Calculated properties

Crystal, Symmetry, Theory, Result
Zr3Bi2Te, Cmcm, r2SCAN meta-GGA, unscreened free-carrier plasma energy ħω_p 1.91 eV; smallest principal Drude plasma energy ħω_p 1.46 eV; lowest plasmon energy 17.05 eV; solar energy absorption of an opaque layer 48 %; daylight transmittance of a 10 nm film 23 %; width of the hyperbolic frequency range 0.00 eV
Sr2Si5N8, Pmn21, r2SCAN meta-GGA, bulk modulus K 169 GPa
Y6FeBr10, P-1, r2SCAN+rVV10, saturation magnetic polarisation Js 0.046 T
Mg6RuGa2, P-62m, r2SCAN meta-GGA, ruthenium electric field gradient (Vzz) 1.80 ×10²¹ V/m²; Ru quadrupolar asymmetry parameter ηQ 0.00; absolute value of eQV_zz/h at the ruthenium nucleus 20.0 MHz; highest Ru NQR frequency 6.01 MHz; gallium electric field gradient (Vzz) 7.21 ×10²¹ V/m²; Ga quadrupolar asymmetry parameter ηQ 0.00